| crystal | space group | theory | result |
|---|---|---|---|
| RbGeBiI6 | P312 | DFT-r2SCAN | unit-cell volume (9 atoms) 429.7 Å³ |
| In2AlGaN2Sb2 | Pm | DFT-r2SCAN | unit-cell volume 177.8 Å³; number of formula units Z 1 |
| hexagonal close-packed Sn | - | SCAN | unit-cell volume 53.69 Å³; number of atoms in the cell 2 |
| orthorhombic CaHfO3 | - | r2SCANh | unit-cell volume (Z = 4) 253.0 Å³ |
| MnP-type NiSi | - | DFT-r2SCAN | unit-cell volume (8 atoms) 95.12 Å³ |
| YMn2O6 | P-31m | SevenNet-0 (machine-learned potential) | unit-cell volume 105.9 Å³; number of atoms in the cell 9 |
| Ra2SrP2O8 | R-3m | PET-MAD-S 1.6 (machine-learned potential) | unit-cell volume (hexagonal axes, 39 atoms) 593.0 Å³ |
| PtNiSi | F-43m | DFT (LDA) | unit-cell volume (Z = 4) 166.6 Å³ |
| hexagonal YAlO3 | P63/mmc | DFT (LDA) | unit-cell volume 114.1 Å³; number of formula units Z 2; volume per atom 11.41 Å³ |
| L12 PdCu3 | - | revTPSS | unit-cell volume (Z = 1) 48.64 Å³ |
| K2NaBiCl6 | P21/c | r2SCAN+rVV10 | unit-cell volume 562.2 Å³; number of formula units Z 2 |
| Mg(ClO3)2·2H2O | P21/c | r2SCAN+rVV10 | unit-cell volume (30 atoms) 321.6 Å³ |
| Au2O3Se3S | P1 | r2SCAN+rVV10 | unit-cell volume 1433 Å³; number of atoms in the cell 72 |
| Ba2HfZrO6 | Fm-3m | SevenNet-0 (machine-learned potential) | unit-cell volume 604.5 Å³; number of formula units Z 4 |
| 4H-Cu | P63/mmc | DFT-HSE06 | unit-cell volume (4 atoms) 47.94 Å³; volume per atom 11.98 Å³ |
| BSb | F-43m | HSE06+D3 | unit-cell volume (8 atoms) 137.8 Å³ |
| Chevrel-phase Mo6PbS8 | - | DFT-PBEsol | unit-cell volume (hexagonal axes) 818.6 Å³; number of formula units Z 3 |
| Mo3Cr3Ge2 | R32 | PET-OMat-S (machine-learned potential) | unit-cell volume (hexagonal axes) 328.1 Å³; number of atoms in the cell 24 |
| stannite Cu2CdSnSe4 | I-42m | DFT-r2SCAN | unit-cell volume 392.5 Å³; number of formula units Z 2; volume per atom 24.53 Å³ |
| NpHfN2 | R-3m | DFT-r2SCAN | unit-cell volume (hexagonal axes) 158.5 Å³; number of atoms in the cell 12 |
| TaNbS4 | P-6m2 | r2SCAN+rVV10 | unit-cell volume 117.2 Å³; number of atoms in the cell 6 |
| Li2MnF4 | P21/c | r2SCAN+U | unit-cell volume (Z = 2) 151.6 Å³; volume per atom 10.83 Å³ |
| MoMn3As3 | P4/nmm | r2SCAN+rVV10 | unit-cell volume (Z = 2) 225.8 Å³; volume per atom 16.13 Å³ |
| Re | Fm-3m | PET-OMAD-S (machine-learned potential) | unit-cell volume (4 atoms) 58.43 Å³ |
| ThGa3N | P4/nmm | DFT-r2SCAN | unit-cell volume 198.7 Å³; number of formula units Z 2 |
| C49 ZrSi2 | - | r2SCAN+rVV10 | unit-cell volume (12 atoms) 199.7 Å³; volume per atom 16.64 Å³ |
| PbSbO3Cl | R-3 | HSE06+D3 | unit-cell volume (hexagonal axes) 689.8 Å³; number of atoms in the cell 36 |
| ordered Na2LiP0.5Sb0.5 | Amm2 | optB88-vdW | unit-cell volume 386.2 Å³; number of atoms in the cell 16 |
| Ru2NiGe2 | I4mm | MACE-MPA-0 (machine-learned potential) | unit-cell volume (Z = 2) 132.6 Å³ |
| Ba6BiB3S12 | P21/c | r2SCAN-L | unit-cell volume (88 atoms) 2269 Å³; volume per atom 25.78 Å³ |
| ordered Ge0.4Si0.6 | R-3m | DFT-PBE | unit-cell volume (hexagonal axes) 653.3 Å³; number of atoms in the cell 30 |
| Li2PdZnO4 | P2/m | vdW-DF | unit-cell volume (Z = 1) 81.03 Å³ |